Simulation summary

r2SCAN predicts that Zr3NiPt2ZnGa2 [Amm2] has a V/N of 17 A^3/atom.

HSE06 predicts that Hf₂Nb₂CN₃ [Pmmm, No. 47] (remark: doubtful: it includes the strain energy of another functional's geometry) has a ΔHf of -1.4 eV per atom.

r2SCAN+rVV10 predicts that the 119Sn Mössbauer spectrum of SrPt₂SnBi [P2₁/m, No. 11] has a Sn IS vs. CaSnO₃ or SnO₂ of 1.63 mm/s, a tin quadrupole splitting Δ of 0.58 mm/s, a principal EFG component Vzz at the Sn site of -6.81 ×10²¹ V/m² and an EFG asymmetry (Sn) of 0.44.

r2SCAN+rVV10 predicts that Cs2VTe2Se [C2/m] has a conduction-band effective mass of 3.20 mₑ.